Computed values

At the r²SCAN level, C2 Mo2 N2 Nb1 Ta1 in P3m1 shows a magnetic moment per atom of 0.00 μB per atom.
According to HSE, Ga1 N2 Y1 in P2/m (constrained to the ScGaN₂ lattice) has a calculated lowest direct bandgap of 2.115 eV.
At the r²SCAN+rVV10 with HSE06 band edges level, Im-3m W(110) on Fm-3m MgSe(100) (remark: this method failed a lab check: a barrier's change between two metals on one substrate) shows an n-type Schottky barrier height of -0.0708 eV and a p-type Schottky barrier height of 2.61 eV.
According to r²SCAN+rVV10, As1 Li1 Sn1 in R3̄m has a magnetic moment per atom of 0.00 μB per atom.
According to r²SCAN, a S2 Sc5 Se6(100) slab in P4₃32 has a r2SCAN E_ads(H₂O, molecular) of -1.10 eV.
According to HISS+SOC, a Bi2 O2 Sr2 Te3(010) slab in C2/m (d_slab = 4.2 Å) has a calculated band gap of 2.13 eV.
According to r²SCAN, Mn1 Ni2 Zn2 in C2/m has an average net Bader charge per Mn atom of 0.60 e, an average net Bader charge per Ni atom of -0.37 e and an average net Bader charge per Zn atom of 0.07 e.
According to GGA-PBEsol, Au1 N1 Ni1 Sr2 in P4/mmm has a ΔHf of -0.64 eV per atom.
At the r²SCAN level, Co4 Ni1 S8 in F4̄3m shows a Ni 3d orbital occupancy per atom of 8.6, an occupied Ni 3d band center relative to the Fermi level of -2.25 eV, a Co 3d orbital occupancy per atom of 7.6, an occupied Co 3d band center relative to the Fermi level of -1.94 eV, a S 3p orbital occupancy per atom of 4.4 and an occupied S 3p band center relative to the Fermi level of -3.90 eV.
At the r²SCAN+U level, Rb2PbCuF6 in I4/m shows a Cu-projected spin moment magnitude from a calculation with spin-orbit coupling of 0.79 Bohr magnetons.
According to GGA-PBEsol, In1 Sc1 Se1 Te1 in Pc (2/2 superlattice) has a ΔHf of -1.00 eV per atom.
At the r²SCAN level, As5 Rh6 Sr3 in Pmmn shows an average net Bader charge per Sr atom of 1.37 e, an average net Bader charge per Rh atom of -0.38 e and an average net Bader charge per As atom of -0.37 e.